First-principles data

We ran r2SCAN+rVV10 on SiPCl (P3m1, #156) and found that its total spin moment is 0.00 μB/formula unit.
We ran r2SCAN+rVV10 on Tl2Cd3Se4 (P42/mcm) and found that its total spin moment is 0.00 μB/formula unit.
We ran TM on NbWRu2Co2 (Imm2) (remark: another spin order may be lower) and found that its total spin moment is 3.02 μB/formula unit.
We ran PBEsol+U on CrCsS2O8 (P-3, #147) and found that its total spin moment is 3.0 μB/formula unit.
We ran DFT-r2SCAN on beta-PbO2 (P42/mnm, #136) and found that its total spin moment is 0.00 μB/formula unit.
When PtPr (Cmcm, #63) is calculated with DFT-r2SCAN (remark: 4f moments left out), the total spin moment is 0.00 μB/formula unit.
We ran DFT-r2SCAN on LiPtAl2 (Fm-3m) and found that its total spin moment is 0.00 μB/formula unit.
We ran DFT-PBEsol on Ru3PdCo12 (P-6m2, #187) (remark: another spin order may be lower) and found that its total spin moment is 17.47 μB/formula unit.
When AuBa2As (Amm2, #38) is calculated with DFT-r2SCAN, the total spin moment is 0.00 μB/formula unit.
We ran PBEsol+U on ZnCoTe2 (P-4m2, #115) and found that its total spin moment is 0.00 μB/formula unit.
We ran DFT-r2SCAN on TiDySi (P4/nmm, #129) (remark: 4f moments left out) and found that its total spin moment is 0.46 μB/formula unit.
When Cd2Sr5Se7 (C2/m, #12) is calculated with r2SCAN+rVV10, the total spin moment is 0.00 μB/formula unit.
When KCoIO6 (P312) is calculated with r2SCAN+U (remark: the magnetic order is undecided), the total spin moment is 1.00 μB/formula unit.
We ran DFT-PBEsol on SnCoPtMn (F-43m, #216) and found that its total spin moment is 5.31 μB/formula unit.
When BiSbF6 (P1, #1) is calculated with PBE0, the total spin moment is 0.00 μB/formula unit.
When TiGe2O6 (Pnnm, #58) is calculated with r2SCAN+U, the total spin moment is 0.00 μB/formula unit.
We ran DFT-r2SCAN on NbVGeC (P-3m1) and found that its total spin moment is 0.00 μB/formula unit.
When Ag2TeO3 (P21/c) is calculated with r2SCAN+rVV10, the total spin moment is 0.00 μB/formula unit.
When AcCs3F7 (Cm, #8) is calculated with DFT-r2SCAN, the total spin moment is 1.00 μB/formula unit.
We ran r2SCAN+rVV10 on In2SbP (I-42d, #122) and found that its total spin moment is 0.00 μB/formula unit.
We ran DFT-r2SCAN on TaCu2LaBa2O8 (P4/mmm, #123) and found that its total spin moment is 0.00 μB/formula unit.
We ran r2SCAN+U on ReCrNa2O6 (P21/c, #14) and found that its total spin moment is 0.00 μB/formula unit.
We ran DFT-r2SCAN on NiAs-type CrSb and found that its total spin moment is 0.00 μB/formula unit.
When Sc2NiGe (P21/m) is calculated with DFT-r2SCAN, the total spin moment is 0.00 μB/formula unit.
When Zn12Ru3Fe (Amm2, #38) is calculated with DFT-PBEsol (remark: another spin order may be lower), the total spin moment is 1.90 μB/formula unit.
When CrMn3Ni12 (P4/mmm) is calculated with DFT-r2SCAN, the total spin moment is 20.11 μB/formula unit.
When Th3Pd2Ge4 (C2/m) is calculated with DFT-r2SCAN, the total spin moment is 0.00 μB/formula unit.
When BaAl2Ge2O8 (P-31c) is calculated with DFT-r2SCAN, the total spin moment is 0.00 μB/formula unit.
We ran DFT-r2SCAN on Fe2Sb3 (R-3c, #167) (remark: other calculations of this phase find no net moment) and found that its total spin moment is 4.35 μB/formula unit.
We ran DFT-r2SCAN on Rh3Ce (Pm-3m, #221) and found that its total spin moment is 0.00 μB/formula unit.
We ran DFT-r2SCAN on SrBa3F8 (I4/mmm, #139) and found that its total spin moment is 0.00 μB/formula unit.
When CoFeB2 (Pmn21, #31) is calculated with DFT (LDA), the total spin moment is 1.08 μB/formula unit.